DFT results

With r²SCAN+U, we obtain for monoclinic Ce₄IrBr₅ in C2/m a magnetisation of 0.20 T and a spin polarisation at Fermi level of -76 %.

With r²SCAN shifted to the HSE06 gap, we obtain for tetragonal Li₂CaGeO₄ in I4̄2m a refractive index at long wavelengths of 1.74, an electronic permittivity of 3.02, a refractive index at 589 nm of 1.76, a birefringence at long wavelengths of 0.012, a birefringence at 589 nm of 0.014 and a Abbe number of 53.

With r²SCAN, we obtain for tetragonal SmRuSi (103) in P4/nmm (terminated by Si (out of RuSi) over Sm, Ru (out of RuSi) and RuSi) a tensile surface stress averaged over directions of -0.1 N/m.

Calculations on NiAu in P4/nmm with r²SCAN yield a sizes of spin moments (with spin-orbit coupling, Ni) of 0.77 μB.

Calculations on trigonal La₂Rh₃PdIn₂ in P3m1 with r²SCAN yield a unscreened plasma energy of free electrons of 3.60 eV, a least unscreened plasma energy over polarisations of 2.54 eV, a lowest plasmon of 10.57 eV, a sunlight absorbed by an opaque piece of 41 %, a daylight through a 10 nm film of 25 % and a width of hyperbolic range of 0.00 eV.

As measured, undoped CrSi2 (P6222) has a band gap of 0.3 eV (approximate value). With HSE06, we obtain for a substitutional Be impurity at the Si site in C40 CrSi₂ in P6₂22 (1 out of 18) a calculated widest gap near the Fermi level of 0.325 eV, a calculated gap between filled and empty levels of 0.325 eV, a net spin moment of the cell of 2 μB and a largest spin moment on one atom of 1.092 μB.

Calculations on orthorhombic RbNa₂P in Pmmn with PBEsol yield an elastic Debye temperature of 221.6 K.

With MACE-MPA-0 (machine-learned potential), we obtain for trigonal Ga₄In₂PSb₅ in P3m1 ((112̄0) in-plane biaxial strain of -1.2%) an energy relative to the unstrained cell of 2.561 meV/atom and a mean in-plane stress, positive in tension of -1.141 GPa.

Calculations on tetragonal BaCuAlGe₂ in I4̄m2 with r²SCAN yield a states at the Fermi level of 0.21 per eV per atom.

With r²SCAN, we obtain for triclinic Ca₄OsN₄ (1̄12) in P1̄ a work function of 2.67 eV.

With r²SCAN, we obtain for trigonal Ca₃Cu₂Zn₂P₄ in P3̄m1 (calculated at 600 K) a frequency below which heat is carried in 100 nm grains (50%) of 80 cm-1 and a frequency below which heat is carried in 100 nm grains (90%) of 142 cm-1.

With r²SCAN, we obtain for monoclinic Dy₄B₆O₁₅ in C2/c a mean Bader basin volume (Dy) of 13.1 Å³, a mean Bader basin volume (B) of 1.2 Å³ and a mean Bader basin volume (O) of 11.8 Å³.

Calculations on monoclinic Cu₅Ga in C2/m with r²SCAN yield a width of hyperbolic range of 0.00 eV and a mean interband ε2 from 800 to 2500 nm of 15.

Calculations on hexagonal LaAlGe in P6₃/mmc with r²SCAN yield an interband ε2 (3 eV) of 14 and an interband ε2 (5 eV) of 8.4.

Calculations on cubic Hf₄Rh₇Ge₆ in Im3̄m with r²SCAN yield a permittivity at 633 nm (ε1) of 8.0 and a permittivity at 633 nm (ε2) of 32.

With r²SCAN with spin–orbit coupling, we obtain for p-type transport in orthorhombic RhAsS in Pca2₁ (remark: The undoped crystal's own electrons and holes change the coefficient by 10 μV/K or more up to 10¹⁸ per cm³ at 900 K, and the second set's often at heavier doping and lower temperature too. Those values hang on the gap, and on giving electrons and holes the same relaxation time. r2SCAN usually makes a gap too narrow. HSE06 gives these bands a gap of 1.83 eV) a Seebeck coefficient at 600 K (doping 1e+18 per cm³) of 711 μV/K, a Seebeck coefficient at 600 K (doping 1e+19 per cm³) of 513 μV/K, a Seebeck coefficient at 600 K (doping 1e+20 per cm³) of 318 μV/K and a Seebeck coefficient at 600 K (doping 1e+21 per cm³) of 144 μV/K.